When Au2Sr2PAs in P-6m2 is calculated with r²SCAN, the lowest Γ-point phonon frequency excluding acoustic modes (imaginary reported as negative) is 54.14 cm-1.
When Fe_Cu in CuMnBr6 (copper manganese bromide) in C2/m (on 1 of 4 sublattice sites) is calculated with MACE-MPA-0 (machine-learned potential) (remark: doubtful: it includes the strain energy of another functional's geometry), the substitution energy is -1.03 eV.